Computed values

PBEsol predicts that a (010)-cut slab of W2Ga2Al7 (ca. 12 Å thick, in the ordered crystal's own setting) has a work function of 4.06 eV. r²SCAN+rVV10 gives the (010) facet of CuCdAlTe3 in Cm (CuCdAlTe3 termination above CuCdAlTe3) a surface energy of 0.44 J/m². r2SCAN gives TiZn2Ga in P4/mmm an electrons per atom (filled shells, Ti 3d) of 3.3, a band centre from the Fermi level (filled shells, Ti 3d) of -1.52 eV, an electrons per atom (filled shells, Zn 3d) of 9.9, a band centre from the Fermi level (filled shells, Zn 3d) of -7.49 eV, an electrons per atom (filled shells, Ga 4s) of 1.4 and a band centre from the Fermi level (filled shells, Ga 4s) of -6.79 eV. r²SCAN+U and HSE06 predicts that Co2As2O5 in P-1 has an electronic permittivity of 3.87, an ionic permittivity of 4.11, a refractive index of 1.97, a birefringence of 0.096, a reflectance below the gap of 0.106 and an electronic polarisability of 14.1 Å³ per formula unit. r2SCAN gives CaLa3Pt3 in R-3 a colour CIELAB (L*) of 67, a colour CIELAB (a*) of 15, a colour CIELAB (b*) of 3 and a colour CIELAB (C*) of 15. CAM-B3LYP gives Ru_Sb (site 2 of 2) in GeSb2Te4 in R3m (1 out of 8) a theoretical widest gap near the Fermi level of 0.601 eV and a theoretical gap between filled and empty levels of 0.000 eV. r2SCAN gives Na5BrCl4 in R-3m a field gradient Vzz (Br) of 3.83 ×10²¹ V/m², a field gradient's asymmetry (Br) of 0.00, a quadrupole coupling size (Br) of 28.6 MHz and a highest NQR line (Br) of 14.3 MHz. r2SCAN predicts that MgInTiS4 in Imma has a quadrupole coupling size (In) of 76.8 MHz, a highest NQR line (In) of 12.6 MHz, a field gradient Vzz (Ti) of -6.57 ×10²¹ V/m², a field gradient's asymmetry (Ti) of 0.78, a quadrupole coupling size (Ti) of 39.3 MHz and a highest NQR line (Ti) of 7.87 MHz. LDA (VWN) gives Zr2PtS6 in P-3m1 a theoretical smallest direct gap of 1.115 eV. r²SCAN+rVV10 gives Ba8RhZn2 in C2/m a mean Bader basin volume (Ba) of 51.8 Å³, a mean Bader basin volume (Rh) of 39.5 Å³ and a mean Bader basin volume (Zn) of 45.4 Å³. r²SCAN+rVV10 predicts that C2H5CuINS in P31c has an electron mass (in the ab plane) of 0.95 m_e and an electron mass (along c) of 1.6 m_e. HSE06+D3 gives CaMgAsCl in R-3m a lowest optical phonon at the zone centre (negative if imaginary) of 65.33 cm⁻¹.